Simulation summary

| formula | symmetry | functional | result |
|---|---|---|---|
| Fe3Ir4Ni | I4/mmm | r2SCAN | ⟨V_Bader⟩(Fe) 9.3 Å3; ⟨V_Bader⟩(Ni) 9.9 Å3; ⟨V_Bader⟩(Ir) 16.8 Å3 |
| RbAuUSeS2 | Cmcm | r²SCAN+rVV10 | ⟨V_Bader⟩(Rb) 27.5 Å3; ⟨V_Bader⟩(Au) 23.0 Å3; ⟨V_Bader⟩(U) 19.6 Å3; ⟨V_Bader⟩(Se) 29.6 Å3; ⟨V_Bader⟩(S) 30.7 Å3 |
| F5N2Sr4 | Immm | r2SCAN | ⟨V_Bader⟩(Sr) 17.4 Å3; ⟨V_Bader⟩(N) 14.5 Å3; ⟨V_Bader⟩(F) 17.7 Å3 |
| BaLaZn2 | P4/mmm | r2SCAN | ⟨V_Bader⟩(Ba) 30.8 Å3; ⟨V_Bader⟩(La) 26.2 Å3; ⟨V_Bader⟩(Zn) 31.3 Å3 |